DFT results

* Ag3BiCd2O6 (space group C2/m, monoclinic): DFT (r2SCAN) bare plasma frequency ω_pl 0.49 eV, RMS Fermi velocity 1.93 ×10⁵ m/s, resistivity–mean free path product (ρλ) 536 ×10⁻¹⁶ Ω m², smallest intraband plasma frequency 0.46 eV, largest principal value of ω_p 0.53 eV, resistivity–mean free path product along the best axis 453 ×10⁻¹⁶ Ω m²